Computed values

formula, symmetry, functional, result
Rb3RhF6, P-3m1, DFT (r2SCAN), unit-cell volume (Z = 1) 221.1 Å³; volume per atom 22.11 Å³
AcAg2BSeS3, P1, vdW-DF2, unit-cell volume (Z = 1) 184.3 Å³
Pb2OSe, Pmmn, DFT (r2SCAN), unit-cell volume (Z = 2) 211.2 Å³
V2O2(CO3), C2/c, DFT (r2SCAN), unit-cell volume 311.7 Å³; number of formula units Z 4
MgGeO2, P4mm, rev-vdW-DF2, unit-cell volume (12 atoms) 169.3 Å³
Ti2W3, Fmmm, PBE+D3(BJ), unit-cell volume 313.2 Å³; number of atoms in the cell 20
MgZnO2, P3m1, SCAN, unit-cell volume 93.97 Å³; number of formula units Z 2; volume per atom 11.75 Å³
La6P3TeSe2, C2/m, r2SCAN+rVV10, unit-cell volume 690.7 Å³; number of formula units Z 2
TaS2, Pa-3, HSE06+D3(BJ), unit-cell volume (12 atoms) 213.2 Å³; volume per atom 17.77 Å³
BaPd(IO3)4, P1, B3LYP, unit-cell volume (18 atoms) 336.4 Å³; volume per atom 18.69 Å³
CaYPd2Sn2, P-3m1, PET-MAD-S 1.6 (machine-learned potential), unit-cell volume (Z = 1) 135.4 Å³
TaMn4Mo5, P4/mmm, PET-OMat-S (machine-learned potential), unit-cell volume (10 atoms) 141.9 Å³
ThIr3Si2, P6/mmm, DFT (r2SCAN), unit-cell volume (18 atoms) 297.5 Å³
ZrPdAuSn, F-43m, HSE12s, unit-cell volume 298.8 Å³; number of formula units Z 4
GeSe, P213, DFT (r2SCAN), unit-cell volume 201.2 Å³; number of atoms in the cell 8; volume per atom 25.15 Å³
fcc Ir, Fm-3m, DFT (PBEsol), unit-cell volume (4 atoms) 56.19 Å³